Calculated properties

With r2SCAN shifted to the HSE06 gap, we obtain for rhombohedral Sc2CuSbO6 (No. 146) a calculated onset energy in excess of the band gap Eg of 0.32 eV, a direct absorption onset at α = 10 μm⁻¹ of 3.31 eV, a direct contribution to the absorption coefficient at 589 nm of 0.00 per μm and an ideal PCE at 0.5 μm absorber thickness (direct transitions only) of 5.8 %.